Calculated properties

compound  symmetry  method  vibrational frequency with the highest IR intensity [cm⁻¹]  intensity of the strongest IR band [km/mol]  total infrared intensity [km/mol]  max. polar LO freq. [cm⁻¹]
MgAl2Te4  I-4  r2SCAN+rVV10 and r2SCAN  290  562  2046  345
Cs6OCl4  R-3c  r2SCAN+rVV10 and r2SCAN  218  554  1908  263
HfZr2Pt4Sb4  I-42m  r²SCAN  167  327  1200  231
Ag1 Na1 O1  No. 139  r²SCAN  496  483  745  551